Simulation summary

According to SCAN, α-magnesium sulphate (-2.25% uniaxial strain along [010]) has a calculated band gap of 6.6 eV.